| compound | symmetry | method | polar well depth [meV/atom] | polarisation switching energy barrier E_b [meV/atom] |
|---|---|---|---|---|
| wurtsalt ZnZrN2 | P3m1 | r2SCAN meta-GGA | 88.7 | 88.7 |
| PbHg2I6 | P1 | optB86b-vdW | -2.2 | 9.4 |
| Ge3F8 | C2/m | r2SCAN, an upper bound | 0.0 | 0.0 |
| Pb2TeO5 | C2/c | r2SCAN+rVV10, an upper bound | 0.0 | 0.0 |